DFT results

Holes in the valence band of intermetallic Cs2Pt [No. 194] was studied in HSE06+SOC (remark: The holes are so heavy that they may hop rather than move in bands, which the calculation assumes), where its S (600 K, doping 1e+18 cm⁻³) equals 865 μV K⁻¹, its S (600 K, doping 1e+19 cm⁻³) equals 667 μV K⁻¹, its S (600 K, doping 1e+20 cm⁻³) equals 469 μV K⁻¹ and its S (600 K, doping 1e+21 cm⁻³) equals 273 μV K⁻¹. Within r²SCAN, Hf4Rh7Ge6 [Im-3m] is found to have an optical reflectivity R at 450 nm of 52 %, an optical reflectivity R at 550 nm of 52 %, an optical reflectivity R at 633 nm of 58 % and an optical reflectivity R at 650 nm of 59 %.